When tetragonal ordered Hg0.5Zn0.5Se (space group #122) is calculated with r2SCAN+rVV10, the enthalpy of formation is -0.52 eV/atom.